First-principles data

formula & space group & functional & remark & B/G & longitudinal wave velocity [km s⁻¹] & speed of sound (transverse waves) [km s⁻¹] & mean sound velocity vm [km s⁻¹] & characteristic Debye temperature Θ [K] & minimum lattice contribution to the thermal conductivity [W m⁻¹ K⁻¹] \\
\hline
Zr9Al4O3 & P63/mmc, hexagonal & r2SCAN meta-GGA & metallic, and in good metals electrons carry most of the heat & 1.77 & 6.38 & 3.62 & 4.03 & 467 & 1.2 \\
HfZrNb2Ge2 & I4mm, tetragonal & r2SCAN meta-GGA & metallic, and in good metals electrons carry most of the heat & 2.26 & 5.22 & 2.75 & 3.08 & 347 & 0.86 \\